CoSb2 (space group Pnnm)
functional: r2SCAN meta-GGA
Sb NQCC (absolute value): 263 MHz
highest Sb NQR frequency: 77.2 MHz

PdNi9V2 (space group P4/mmm)
functional: r2SCAN meta-GGA
N(E_F): 0.50 per eV per atom

AgMgCa2N (space group P4/mmm)
functional: r2SCAN meta-GGA
incompressibility: 60 GPa

Pt2Sc2La2O (space group I4/mmm)
functional: r2SCAN meta-GGA
real part of the dielectric function at 633 nm: 0.04
imaginary dielectric function ε_2(633 nm): 15